Computed values

When Tl₃Fe₄F₁₃ [I4/mmm] is calculated with r²SCAN (remark: the magnetic order is undecided), the maximum on-site magnetic moment is 3.68 μB, the saturation magnetisation μ_0M_s is 0.00 T and the magnitude of the spin polarization at the Fermi level is 1 %.